{"formula": "GeMoSi", "sg": "C2/c", "xc": "PBEsol+DMFT", "electronic specific heat coefficient C_el/T [mJ/(mol K²)]": 1.719}
{"formula": "Ti2CuZn", "sg": "Cmmm", "xc": "PBEsol+DMFT", "electronic specific heat coefficient C_el/T [mJ/(mol K²)]": 23.016}
{"formula": "Pd2RhSi", "sg": "Fmmm", "xc": "r2SCAN", "energy above the convex hull [meV per atom]": 102, "cohesive energy [eV atom⁻¹]": 5.07, "Fermi-level density of states [per eV per atom]": 0.59, "γ_bare [mJ/(mol K²)]": 5.52, "density [g/cm3]": 10.2}
{"formula": "Ir2ZnIn2", "sg": "C2/c", "xc": "r2SCAN", "energy above the convex hull [meV per atom]": 104, "cohesive energy [eV atom⁻¹]": 4.28, "Fermi-level density of states [per eV per atom]": 0.38, "γ_bare [mJ/(mol K²)]": 4.45, "density [g/cm3]": 12.56, "ΔE_f with SOC [eV atom⁻¹]": -0.166}
{"formula": "Ge2Pd8Pt", "sg": "C2/m", "xc": "r2SCAN", "energy above the convex hull [meV per atom]": 35, "cohesive energy [eV atom⁻¹]": 4.50, "Fermi-level density of states [per eV per atom]": 0.53, "γ_bare [mJ/(mol K²)]": 13.8, "density [g/cm3]": 11.98, "ΔE_f with SOC [eV atom⁻¹]": -0.294}
{"formula": "Ba4GeP4", "sg": "P-43n", "xc": "r²SCAN+rVV10", "constant-volume heat capacity at 50 K [J/(mol K)]": 89.1, "constant-volume heat capacity at 100 K [J/(mol K)]": 155.7, "constant-volume heat capacity at 200 K [J/(mol K)]": 200.7, "constant-volume heat capacity at 298 K [J/(mol K)]": 212.4, "constant-volume heat capacity at 600 K [J/(mol K)]": 221.4, "constant-volume heat capacity at 1000 K [J/(mol K)]": 223.2}
{"formula": "FeHf2PtSb2", "sg": "I-42d", "xc": "r2SCAN", "constant-volume heat capacity at 50 K [J/(mol K)]": 44.4, "constant-volume heat capacity at 100 K [J/(mol K)]": 99.6, "constant-volume heat capacity at 200 K [J/(mol K)]": 133.2, "constant-volume heat capacity at 298 K [J/(mol K)]": 142.2, "constant-volume heat capacity at 600 K [J/(mol K)]": 147.6, "constant-volume heat capacity at 1000 K [J/(mol K)]": 148.8}
{"formula": "BiP2Sc6Te3", "sg": "C2/m", "xc": "r2SCAN", "energy above the convex hull [meV per atom]": 49, "cohesive energy [eV atom⁻¹]": 4.73, "Fermi-level density of states [per eV per atom]": 0.34, "γ_bare [mJ/(mol K²)]": 9.6, "density [g/cm3]": 5.45, "ΔE_f with SOC [eV atom⁻¹]": -1.391}